First-principles data

Q: What does r²SCAN + spin-orbit coupling give for electrons as charge carriers in BaY$_2$Si$_3$O$_{10}$ in P2$_1$/m?
A: The thermoelectric power (TEP) at 900 K with doping of 1e+18 per cubic centimetre is -543 uV/K, the thermoelectric power (TEP) at 900 K with doping of 1e+19 per cubic centimetre is -346 uV/K, the thermoelectric power (TEP) at 900 K with doping of 1e+20 per cubic centimetre is -162 uV/K and the thermoelectric power (TEP) at 900 K with doping of 1e+21 per cubic centimetre is -47 uV/K.

Task: estimate the r²SCAN+U result for the (1 0 0) facet of ScCrF$_6$ in Fm$\bar{3}$m (terminated by F over ScCrF$_4$).
Answer: empty surface state depth below E$_C$ 0.89 eV and scalar surface stress ½ Tr f (positive if tensile) -0.1 N/m

Task: estimate the HSE result for Fr2KAlCl6 in #225.
Answer: a-axis lattice constant 10.78 angstrom, volumetric mass density 3.842 g/cm^3 and ⟨d$_{NN}$⟩ 2.707 angstrom

Task: estimate the r²SCAN+rVV10 result for YMn3Ga4O12 in #204 (remark: not the ground state).
Answer: direction-averaged hole mass m$_h$ (harmonic mean) 3.655 m_0 and largest local magnetic moment (spin contribution) 3.457 μ_B